r2SCAN gives Nd₂(O₂)₃ [P6/m] a unit cell volume of 128.2 Å³ and a number of formula units Z of 1.

HSE06 predicts that VPd₆In [P4/mmm] (remark: doubtful) has a unit cell volume (Z = 1) of 123.3 Å³.

OFR2 gives Ba₄Pt₈As₃P [C222] a unit cell volume (32 atoms) of 860.0 Å³.

r2SCAN gives Ni₃O₄ [Cmmm] a unit cell volume of 131.4 Å³, a number of formula units Z of 2 and a volume per atom of 9.388 Å³.

PBEsol gives MgSn2Bi2 [R-3m] a unit cell volume (hexagonal axes, Z = 3) of 439.4 Å³.

r2SCAN+rVV10 gives Si2Sb2Te [P2/c] a unit cell volume of 2195 Å³ and a number of formula units Z of 16.

r2SCAN predicts that Ni₇Ag₂ [P6̄2m] has a unit cell volume of 111.0 Å³ and a number of atoms in the cell of 9.

PBEsol gives hexagonal YPdAl a unit cell volume (Z = 3) of 174.6 Å³.

r2SCAN predicts that Ca₆HfSe₂S₆ [Fm3̄m] has a unit cell volume (Z = 4) of 1500 Å³.

HSE06+D3 predicts that chalcopyrite BeSiN2 [I-42d] has a unit cell volume (Z = 4) of 129.3 Å³.

PET-OMat-S+D3(BJ) (machine-learned potential) gives Hf3ZrO8 [Amm2] a unit cell volume of 266.3 Å³, a number of formula units Z of 2 and a volume per atom of 11.10 Å³.

PBEsol gives PbZnTe₂ [P3m1] a unit cell volume of 419.6 Å³ and a number of formula units Z of 3.

r2SCAN gives LaAgOTe [P4/nmm] a unit cell volume (8 atoms) of 179.2 Å³ and a volume per atom of 22.40 Å³.

PET-MAD-S 1.6 (machine-learned potential) gives In₄AlSb₂As₃ [C2] a unit cell volume of 593.8 Å³ and a number of atoms in the cell of 20.

revPBE predicts that AlB2-type CrB₂ [P6/mmm] has a unit cell volume of 23.49 Å³ and a number of formula units Z of 1.

LDA predicts that Mg₂HgZnTe₂Se₂ [Pmm2] has a unit cell volume of 222.9 Å³ and a number of atoms in the cell of 8.